Calculated properties

We ran DFT-r2SCAN on potassium copper silicide (K7CuSi8) (Pa-3) and found that its bulk modulus is 21 GPa. When magnesium zinc phosphide (Mg2ZnP2) (P3m1) is calculated with DFT-r2SCAN, the V/N is 18.3 Å^3/atom.